r2SCAN run on barium iridium oxide (Ba2IrO4) (No. 139) (remark: the magnetic order is undecided) finished: magnetic moment per formula unit = 0.89 μB
r2SCAN run on K4Si5O12 (No. 82) finished: magnetic moment per formula unit = 0.00 μB
v2-sregTM run on Eu-Cd-Sn compound EuCdSn (No. 186) finished: magnetic moment per formula unit = 7.00 μB
r2SCAN run on lanthanum cobalt titanium oxide (La2CoTi3O10) (No. 119) (remark: other calculations of this phase find no net moment) finished: magnetic moment per formula unit = 3.01 μB
r2SCAN+U run on monoclinic magnesium wolframate finished: magnetic moment per formula unit = 0.00 μB
r2SCAN run on Mn3Fe2Si3 (P63/mcm) finished: magnetic moment per formula unit = 12.91 μB
PBEsol run on manganese aluminum silicide (Mn2AlSi2) (No. 164) (remark: not the ground state) finished: magnetic moment per formula unit = 3.63 μB
HSE06 run on Mn-Fe-Pt-Ni compound Mn2FePtNi4 (No. 2) (remark: another spin order may be lower) finished: magnetic moment per formula unit = 14.02 μB
PBEsol run on cobalt zinc carbide (Co3ZnC) (No. 221) finished: magnetic moment per formula unit = 1.01 μB
r2SCAN run on ScMnPt2 (I4/mmm) finished: magnetic moment per formula unit = 4.48 μB
r2SCAN run on Mn2Al9 (P21/c) finished: magnetic moment per formula unit = 0.00 μB
r2SCAN run on sodium platinum phosphide (NaPt2P) (No. 129) finished: magnetic moment per formula unit = 0.00 μB
r2SCAN run on palladium gallium aluminum oxide (PdGa5Al3O14) (No. 1) finished: magnetic moment per formula unit = 0.00 μB
r2SCAN+rVV10 run on Co-Pt-Cu compound CoPtCu6 (No. 187) (remark: another spin order may be lower) finished: magnetic moment per formula unit = 1.74 μB
r2SCAN+U+rVV10 run on bismuth cobalt manganese oxide (BiCoMn2O6) (No. 86) (remark: the magnetic order is undecided) finished: magnetic moment per formula unit = 4.0 μB
HSE06+D3 run on butter of arsenic (No. 19) finished: magnetic moment per formula unit = 0.00 μB
r2SCAN+rVV10 run on Ag2MgGeSe4 (I-4) finished: magnetic moment per formula unit = 0.00 μB
PBE+U run on CdCrV3O10 (C2/m) (remark: another spin order may be lower) finished: magnetic moment per formula unit = 3.0 μB
PBEsol+SOC run on CeRhNiSnSb (No. 129) finished: magnetic moment per formula unit = 0.30 μB
PBEsol run on Co3NiAu2Cu2N2 (No. 69) (remark: another spin order may be lower) finished: magnetic moment per formula unit = 3.47 μB
r2SCAN run on Ta-Co-Mo compound Ta2CoMo6 (No. 12) (remark: another spin order may be lower) finished: magnetic moment per formula unit = 2.29 μB
r2SCAN run on Sc2Sn (I4/mmm) finished: magnetic moment per formula unit = 0.7 μB
PBE+U run on Fe3VO6 (R-3) finished: magnetic moment per formula unit = 3.0 μB
PBE run on zirconium titanium aluminum silicide (Zr2TiAl2Si4) (No. 63) finished: magnetic moment per formula unit = 0.00 μB